## Ca2PtP (Amm2)
r²SCAN results
conventional cell volume: 183.5 Å³
number of atoms in the cell: 8

## Al6CuPt2Ti3 (Imm2, #44)
TPSS results
unit cell volume: 360.5 Å³
number of atoms in the cell: 24

## CrRaS3 (P6_3/mmc, #194)
r²SCAN results
unit cell volume (Z = 2): 230.8 Å³
volume per atom: 23.08 Å³

## InPdHfMg (F-43m, #216)
r²SCAN results
volume of the conventional unit cell (16 atoms): 303.9 Å³

## AgAs2O6 (C2/m, #12)
r²SCAN results
cell volume V: 198.0 Å³
number of atoms in the cell: 18

## yttrium dialuminide (P6/mmm, #191)
HSE results
cell volume V: 62.79 Å³
number of atoms in the cell: 3
volume per atom: 20.93 Å³

## S4O7Cl6 (C2, #5)
r2SCAN+D4 results
volume of the unit cell (Z = 2): 679.3 Å³

## Al6N5As (Cm, #8)
GGA-PBE results
volume of the unit cell: 296.8 Å³
number of atoms in the cell: 24